[r²SCAN] Cu2CdSnTeSe3 (Cm): density = 5.79 g/cm³, energy above competing phases = 19 meV/atom, cohesive energy = 3.14 eV/atom